First-principles data

Se in place of Ge at the interface of TiGe2(010) on Ge(001), 1.24×10¹⁴ per cm² | r²SCAN (remark: the Fermi level reaches a band edge; an idealized interface; this method failed its lab check) | Schottky barrier height for electrons: 0.34 eV | p-type SBH: 0.01 eV
V(110) on ZrO2(001) (tetragonal zirconia structure) | r2SCAN+rVV10 | interlayer distance at the interface: 1.29 Å
TcCuF₇ (C2/c) | r²SCAN | E_above_hull: 0.0 meV per atom | cohesive energy Ec: 3.95 eV per atom | D_calc: 3.58 g/cm^3
epsilon-Bi2O3 (Pccn), interstitial H | HSE06 | (-/+) CTL above the VBM: 2.88 eV | (-/+) CTL below the CBM: 0.39 eV
P42/mnm RuO2(100) on F-43m ZnS(110) | r2SCAN+rVV10 with HSE06 band edges (remark: this method failed a lab check: a barrier's change between two metals on one substrate) | electron injection barrier: 2.22 eV | hole injection barrier: 1.19 eV
Ce2IrIn8 (P4/mmm) | r²SCAN (remark: metallic, and in good metals electrons carry most of the heat) | ratio of bulk to shear moduli (K/G): 1.61 | longitudinal wave speed cL: 3.83 km/s | S-wave velocity VS: 2.23 km/s | mean sound velocity vm: 2.48 km/s | ΘD: 254 K | glass limit of κ_lat: 0.55 W/(m K)
NiCo₃Fe₆ (Amm2) | LDA | calculated Eg: 0.00 eV
TcK₂Br₆ (Fm3̄m) | r2SCAN+rVV10 | average QTAIM charge of K: 0.88 e | average QTAIM charge of Tc: 1.42 e | average QTAIM charge of Br: -0.53 e
NiMnFeSe3 (P21/m) | r2SCAN+rVV10 | magnetic moment: 0.00 Bohr magnetons per atom
In₄AgMg₃ (C2/m) | r²SCAN | bare Drude plasma energy: 7.05 eV | smallest principal value of unscreened ħω_p: 6.42 eV | energy of the lowest-lying plasmon: 10.70 eV | −ε′/ε″ (633 nm): 1.7 | solar absorptance of an opaque sample: 15 % | visible light transmittance of a 10 nm film: 18 %
LaTa2Ge2 (I4/mmm) | HSE06 | calculated Eg: 0.00 eV
YLaTe₃ (Cmcm), Mg atom occupying an Y lattice site | r2SCAN+rVV10 with HSE06 band edges | (-/0) CTL above the VBM: 0.02 eV | (-/0) CTL below the CBM: 0.55 eV